Within PET-OMat-S (machine-learned potential), cubic ceric oxide is found to have a conventional cell volume (12 atoms) of 163.0 Å³.